{"compound": "Mg4ZnBeN4", "space_group": "P4/mmm", "system": "temperature: 300, grain: 20", "method": "Boltzmann equation in PET-MAD, on a structure that the potential relaxed and DFT didn't", "mean LTC in 20 nm grains at 300 K from Boltzmann transport calculations using a machine-learned force field [W/m-K]": 9.00}